BiLiCs2 in P6_3/mmc, temperature: 600, bands: hse06, carriers: holes, doping: 19; strained cells' levels (r2SCAN, without spin-orbit coupling); deformation potential constant for holes: 1.5 eV
silicon carbide in P-3m1, temperature: 900, bands: hse06, carriers: holes, doping: 19; strained cells' levels (r2SCAN, without spin-orbit coupling); deformation potential constant for holes: 4.2 eV
Be2GeSiAs4 in I-4; strained cells' levels (r2SCAN, without spin-orbit coupling); deformation potential constant for holes: 2.2 eV